Computed values

Within DFT-r2SCAN, Ir4Sb3AsTe4 in P1 is found to have an excess enthalpy over a mechanical mixture of Pca21 IrAsTe and Pca21 IrSbTe of 18.43 meV atom⁻¹.